[r2SCAN] ScVH4 (scandium vanadium hydride) [I4_1/amd, #141]: density = 3.58 g/cm^3, energy relative to competing phases = 29 meV/atom, energy of cohesion = 3.49 eV/atom, density of states at the Fermi level = 0.28 per eV per atom
[r2SCAN] LiScO2 (lithium scandate) [I4_1/amd, #141]: r2SCAN electronic dielectric constant = 3.94
[HSE06] W3Se2S4 [Cmcm, #63]: computed smallest direct gap = 1.72 eV
[LDA] wurtzite Si0.5Ge0.5 [P6_3mc, #186], +1.2% biaxial strain parallel to (0001): E(ε) − E(0) = 3.912 meV/atom, average in-plane normal stress (+ tensile, − compressive) = 2.484 GPa
[MACE-MPA-0 (machine-learned potential)] AlTi intermetallic [P6_3/mmc, #194]: polycrystalline shear modulus in the Voigt-Reuss-Hill approximation = 51.46 GPa, Young's modulus E in the Hill approximation = 134.7 GPa, elastic constant C11 = 152.1 GPa, elastic constant C12 = 99.46 GPa, elastic constant C13 = 80.01 GPa, elastic constant C33 = 247.9 GPa [lab value: AlTi (P4/mmm): Young's modulus = 176 GPa; AlTi (γ, P4/mmm): shear modulus = 75.7 GPa (298 K)]
[r²SCAN, of the electrons alone, at long wavelengths] TbBiTe3 (terbium bismuth telluride) [R3m, #160]: n_max − n_min = 0.551, real part of the refractive index = 3.654
[r²SCAN+rVV10] SrSnGeSe4 [P21]: density = 4.91 g/cm^3, energy relative to competing phases = 46 meV/atom, energy of cohesion = 3.82 eV/atom
[r2SCAN] AgCuGa intermetallic [P3m1, #156]: bulk elastic modulus = 106 GPa